OFR2 predicts that trigonal LaAu$_{2}$ZnGa$_{2}$ in P$\bar{3}$m1 has a cell volume of 116.8 Å³ and a number of formula units Z of 1. r2SCAN+rVV10 gives hexagonal diamond Si a cell volume of 80.08 Å³ and a number of atoms in the cell of 4.